DFT results

With r2SCAN meta-GGA, we obtain for Mn2TiSn (P4/mmm, no. 123) an atomic volume of 16.6 Å³/atom. Calculations on SrCa2Bi2 (P-3m1, no. 164) with r2SCAN+rVV10 yield an energy offset between the first and second valence bands of 0.36 eV. With r2SCAN meta-GGA, we obtain for pseudocubic Si3P4 (P-43m) a F_vib(50 K) of 58 meV per atom, a F_vib(100 K) of 57 meV per atom, a F_vib(200 K) of 48 meV per atom, a F_vib(298 K) of 31 meV per atom, a F_vib(600 K) of -58 meV per atom and a F_vib(1000 K) of -234 meV per atom. With r2SCAN meta-GGA, we obtain for Pt2AuAl (P4/mmm) an optical dielectric constant (real part, 633 nm) of -9.3 and an ε″(633 nm) of 39. With r2SCAN meta-GGA, we obtain for YCu6Al6 (Immm) an elastic constant C44 of 70.9 GPa, an elastic constant C55 of 85.6 GPa and an elastic constant C66 of 80.8 GPa. With r2SCAN meta-GGA, we obtain for AgSbAsO6 (C2/c, no. 15) an energy above the convex hull of 33 meV per atom, a cohesive energy of 3.92 eV/atom, a volumetric mass density of 6.18 g/cm^3 and a heat of formation with spin-orbit effects included of -1.101 eV/atom. With r2SCAN meta-GGA, we obtain for Y2NBi (P4/nmm, no. 129) a calculated VBM–CBM gap of 0.00 eV. Calculations on C30H25BBr3N6Tl (R3) with r2SCAN+rVV10 yield a C 2p orbital occupancy per atom of 2.8, a carbon 2p band centre (filled states only, valence band top at zero) of -4.65 eV, a N 2p orbital occupancy per atom of 3.3, a nitrogen 2p band centre (filled states only, valence band top at zero) of -4.61 eV, a H 1s orbital occupancy per atom of 0.7 and a hydrogen 1s band centre (filled states only, valence band top at zero) of -5.22 eV. Calculations on Heusler TaCo2Al (uniaxial [110] strain of -2.25%, laterally clamped) with EAM (force field) (remark: without LO-TO splitting) yield a highest optical phonon frequency at Γ of 308 cm⁻¹. With r2SCAN-L, we obtain for SnSiO4 (P63) a heat of formation of -2.08 eV/atom. With r2SCAN+rVV10, we obtain for arsenic(III) selenide (P-1, no. 2) a maximum phonon frequency of 281 cm⁻¹, an average phonon frequency of 145 cm⁻¹, a θ_D (from mean phonon frequency) of 279 K, a largest phonon DOS gap of 77 cm⁻¹, a zero-point energy correction of 27.1 meV per atom and a specific heat c_v at 298 K of 0.306 J g⁻¹ K⁻¹. Measurements on As2Se3 (amorphous) find a Debye temperature of 144 K (low-temperature limit). Calculations on indium(II) sulfide (P6_3/mmc, no. 194) with HSE06 + spin-orbit coupling yield an undoped electrical conductivity over relaxation time along the a axis at 900 K of 9e-05 ×10¹⁸ per Ω m s and an intrinsic c-axis conductivity per unit relaxation time (σ_c/τ) at T = 900 K of 0.00017 ×10¹⁸ per Ω m s. With r2SCAN+rVV10, we obtain for trigonal SrSb2O6(11-20) covered by cubic HfIr3(111) a shortest interatomic distance across the interface of 2.04 Å and an interface dipole barrier of 0.37 eV. With HSEsol, we obtain for Cd31SnSe24S8 (P1) a calculated VBM–CBM gap of 0.94 eV. With r2SCAN meta-GGA, we obtain for CaAg2(SeO3)2 (C2/m) an EFG tensor eigenvalue V_zz for Ag of -5.00 ×10²¹ V/m², a silver electric field gradient (EFG) asymmetry parameter of 0.12, an EFG tensor eigenvalue V_zz for Ca of -2.86 ×10²¹ V/m², a calcium electric field gradient (EFG) asymmetry parameter of 0.91, a modulus of the calcium nuclear quadrupole coupling e²Qq/h of 2.82 MHz and a highest-frequency Ca NQR line of 0.551 MHz. With r2SCAN meta-GGA, we obtain for CaBiRuO6 (P-31c, no. 163) (absolute temperature 600 K) a lattice thermal conductivity along the a axis within a single 100 nm grain of 2.5 W/m-K, a lattice contribution to the thermal conductivity along b within one grain of size 100 nm of 2.5 W/m-K and a κ_L along c in a single 100 nm grain of 1.3 W/m-K.